[DFT-PBEsol] Li2CoCuO4 (I-4m2): conventional cell volume = 130.5 Å³, number of formula units Z = 2, volume per atom = 8.158 Å³
[DFT-PBEsol] Na2PbSnCl6 (R3): conventional cell volume (hexagonal axes) = 840.7 Å³, number of formula units Z = 3
[DFT-r2SCAN] HgCd2Te3 (Cmc2_1): conventional cell volume = 848.6 Å³, number of formula units Z = 4
[DFT-r2SCAN] Ru2ZnAl3 (P4/mmm): conventional cell volume = 81.89 Å³, number of formula units Z = 1